Computed values

Compound & Space group & System & Method & Remark & Result \\
\hline
CuKS$_2$ & Cmcm & element: Cu & harmonic phonons in HSE06 (as a correction to r²SCAN's) & - & HSE06 frequency of the softest zone-centre optic mode (negative when imaginary) 30 cm-1; HSE06 hybrid-functional frequency of the top Gamma-point mode excluding the LO shift 410 cm-1; HSE06-calculated lowest vibrational frequency among modes that double the unit cell (negative for an unstable mode) 26 cm-1; HSE06 most negative phonon frequency (0 if no imaginary modes) 0 cm-1; highest HSE06 phonon frequency 417 cm-1; average phonon frequency (HSE06) 186 cm-1 \\
CsN$_2$Pa & R$\bar{3}$m & - & r2SCAN & - & V$_{zz}$ at the Cs nucleus -27.6 ×10²¹ V/m²; quadrupole asymmetry parameter for cesium 0.00; Cs quadrupolar coupling magnitude 2.29 MHz; highest nuclear quadrupole resonance frequency of cesium 0.491 MHz; V$_{zz}$ at the Pa nucleus 85.1 ×10²¹ V/m²; quadrupole asymmetry parameter for protactinium 0.00 \\
Cu$_2$GeMgTe$_4$ & I$\bar{4}$2m & antisite Mg on the Cu sublattice, at the allowed chemical potentials that minimize its formation energy & r²SCAN+rVV10 with HSE06 band edges & - & defect formation energy at the valence band maximum (q = +1) 0.10 eV; defect formation energy at the valence band maximum (q = 0) 0.95 eV \\
CuHfPd$_2$ & Pmmn & - & PET-MAD-S 1.6 (machine-learned potential) & - & bulk modulus B$_0$ 152 GPa \\
CrMo$_2$V$_2$ & Cmcm & - & r2SCAN & - & elastic stiffness C44 67.4 GPa; elastic stiffness C55 141 GPa; elastic stiffness C66 75.0 GPa \\
CuIr(010) & C2/m & 8.0-Å-thick slab & HSE03 & - & theoretical E$_g$ 0.00 eV \\
Sr$_2$TiO$_4$(001)/Li$_3$NbO$_4$(100) & - & - & r²SCAN+rVV10 & - & ideal work of separation (W$_{sep}$) 1.01 J/m^2; shortest interfacial contact distance 2.06 Å; interface dipole barrier -2.10 eV \\
Co$_2$CuNi(100) & I$\bar{4}$m2 & 3.5-Å-thick slab & HSE12s & - & DOS near E$_F$ (about ±0.2 eV) 0.223 states/eV per atom; spin polarization near E$_F$ -12.24 %; largest single-site spin moment (m$_{max}$) 2.365 μ_B \\
F$_6$InMnV & P312 & - & PBEsol & - & largest single-site spin moment (m$_{max}$) 4.421 μ_B \\
CaY2SnO6 & R3 & - & G0W0+BSE & - & E$_b$^exc of the direct-exciton ground state 0.547 eV; first bright exciton energy E$_X$ 4.920 eV; refractive index at 589 nm including excitonic effects 2.047 \\
C$_{10}$H$_{22}$Br$_2$N$_4$O$_2$ & P$\bar{1}$ & - & r²SCAN+rVV10 & - & number of 2p electrons per nitrogen atom in filled states 3.6; centroid of the occupied N 2p PDOS (E$_{VBM}$ = 0) -6.46 eV; number of 4p electrons per bromine atom in filled states 5.7; centroid of the occupied Br 4p PDOS (E$_{VBM}$ = 0) -0.24 eV \\
RhSnSbO6 & P42nm & - & r2SCAN & signs depend on the cell's orientation & piezoelectric charge coefficient d15 -0.4 pC/N; piezoelectric charge coefficient d31 -0.2 pC/N; piezoelectric charge coefficient d33 0.3 pC/N \\
Al$_4$BaCo & Pmma & - & r2SCAN & - & Co quadrupolar coupling magnitude 21.1 MHz; highest nuclear quadrupole resonance frequency of cobalt 4.44 MHz \\
B$_6$CrY$_2$ & Pbam & - & r2SCAN & - & atomic volume 10.6 Å³ per atom \\
Ca$_2$Ge$_2$NiRh & P$\bar{4}$m2 & - & PET-OMat-S (machine-learned potential) & - & lowest zone-center optical phonon frequency (negative if imaginary) 107.5 cm-1 \\
ordered Fe$_3$Si$_{0.5}$Ge$_{0.5}$ & Pm$\bar{3}$ & (1+1) SL & r2SCAN & - & atomic volume 12.0 Å³ per atom \\